Computed values

compound & space group & method & result \\
\hline
hexagonal Sc$_{2}$AsTe & No. 194 & r²SCAN+rVV10, harmonic & ratio of the lowest phonon gap's upper edge to its lower (1 if there is no gap) by r2SCAN 1.08; zero-point energy by r2SCAN 32.2 meV per atom; vibrational entropy at 298 K by r2SCAN 128.4 J/(mol K) \\
orthorhombic SnICl & No. 62 & r²SCAN+rVV10 & vibrational entropy (50 K) 31.2 J/(mol K); vibrational entropy (100 K) 67.5 J/(mol K); vibrational entropy (200 K) 114.0 J/(mol K); vibrational entropy (298 K) 142.8 J/(mol K); vibrational entropy (600 K) 194.4 J/(mol K); vibrational entropy (1000 K) 232.5 J/(mol K) \\